{"formula": "trigonal SnO2 (stannic oxide)", "sg": "P3121", "xc": "PBEsol", "cell volume [Å³]": 148.1, "number of formula units Z": 3, "volume per atom [Å³]": 16.45}
{"formula": "Tl2InBr5", "sg": "I4mm", "xc": "r²SCAN+rVV10", "cell volume [Å³]": 586.2, "number of atoms in the cell": 16, "volume per atom [Å³]": 36.64}
{"formula": "ilmenite-type cobalt metatitanate", "xc": "r2SCAN", "cell volume (hexagonal axes) [Å³]": 306.4, "number of atoms in the cell": 30, "volume per atom [Å³]": 10.21}
{"formula": "rhombohedral MgMnO6Ti2", "sg": "R3", "xc": "PBE", "cell volume (hexagonal axes, Z = 3) [Å³]": 321.7}
{"formula": "clinopyroxene magnesium metagermanate", "xc": "SevenNet-0 (machine-learned potential)", "cell volume [Å³]": 452.3, "number of formula units Z": 8}
{"formula": "GeSi7", "sg": "P-43m", "xc": "PBEsol", "cell volume (8 atoms) [Å³]": 162.6}
{"formula": "monoclinic F10MgZr2", "sg": "C2/c", "xc": "r2SCAN", "cell volume [Å³]": 689.0, "number of atoms in the cell": 52}
{"formula": "hexagonal TiO2 (titania)", "sg": "P6222", "xc": "PBE", "cell volume [Å³]": 181.5, "number of formula units Z": 3, "volume per atom [Å³]": 20.16}
{"formula": "tetragonal BaPdSi3", "sg": "I4mm", "xc": "r2SCAN", "cell volume [Å³]": 199.5, "number of formula units Z": 2}
{"formula": "rhombohedral Cd7HgSeTe7", "sg": "R3m", "xc": "SevenNet-0 (machine-learned potential)", "cell volume (hexagonal axes) [Å³]": 1712, "number of formula units Z": 3}
{"formula": "FeB-type NiY", "xc": "LDA", "cell volume [Å³]": 148.9, "number of formula units Z": 4}
{"formula": "orthorhombic AgGdRbTe3", "sg": "Cmcm", "xc": "r²SCAN+rVV10", "cell volume (Z = 4) [Å³]": 811.9}
{"formula": "triclinic In4Si", "sg": "P-1", "xc": "HSE06", "cell volume (10 atoms) [Å³]": 251.5}
{"formula": "monoclinic Mo5Ti3", "sg": "C2/m", "xc": "EAM (force field)", "cell volume [Å³]": 260.2, "number of formula units Z": 2}
{"formula": "CuAu-ordered AlGaN2", "sg": "P-4m2", "xc": "MS0", "cell volume [Å³]": 43.50, "number of formula units Z": 1}
{"formula": "NiZn7", "sg": "Fm-3m", "xc": "PBEsol", "cell volume (Z = 4) [Å³]": 420.3}